Calculated properties

formula	space group	method	result
CoVRhSe4	Cm, #8	PET-OMat-S (machine-learned potential)	unit cell volume (Z = 2) 244.4 Å³; volume per atom 17.45 Å³
La2Ni2As	Cmcm, #63	r2SCAN+rVV10	cell volume 432.4 Å³; number of formula units Z 4
Rh2Au2CTe	P4mm, #99	rev-vdW-DF2	unit cell volume (6 atoms) 106.2 Å³
Mg3FeO4	C2/m, #12	r2SCAN+U	unit cell volume 305.9 Å³; number of formula units Z 4